Simulation summary

compound	symmetry	system	theory	remark	result
CsCuHfTeSe₂	P2₁/m, no. 11	-	r2SCAN+rVV10	-	average Bader volume per Cs atom 37.2 Å^3; average Bader volume per Cu atom 14.3 Å^3; average Bader volume per Hf atom 13.7 Å^3; average Bader volume per Te atom 40.5 Å^3; average Bader volume per Se atom 31.4 Å^3
Mg₅RhAg₄	P4/mmm, no. 123	-	r²SCAN	-	EFG Vzz (Rh) 2.42 ×10²¹ V/m²; Rh quadrupolar asymmetry parameter ηQ 0.00
crystalline HfWN₂ on top of amorphous ZrO₂, interfacial oxygen 4.5 nm⁻²	-	-	r²SCAN	a learned potential made the glass	work function of the separated electrode 5.718 eV
Y₂MgRu₅Si₂	P4/mbm, no. 127	-	r²SCAN	-	reflection dip wavelength λ_dip 670 nm; R_min at the reflectivity dip 42 %
NiGa₅	I4/mcm, no. 140	(001) face, terminated by half a layer of Ga over 2 Ga	r²SCAN	-	shift of the outer Ga atoms toward the vacuum, relative to the slab midplane -0.12 angstrom
NiIr₂Zn₄	I4/mmm, no. 139	-	r²SCAN	-	real permittivity ε′ at 633 nm -6.9; Im(ε) at 633 nm 19
CaLa₂O₄	Fd3̄m, no. 227	-	r²SCAN	-	5d-projected electron count per La site in the occupied bands 1.2; DOS-weighted average of E − E_VBM over occupied La 5d states -1.45 eV; 4f-projected electron count per La site in the occupied bands 0.2; DOS-weighted average of E − E_VBM over occupied La 4f states -0.65 eV; 2p-projected electron count per O site in the occupied bands 4.9; DOS-weighted average of E − E_VBM over occupied O 2p states -0.97 eV
Ba(N₃)Cl	P2₁/m, no. 11	-	r2SCAN, averaged at 300 K, over all directions	-	⟨mh*⟩ 7.88 m_0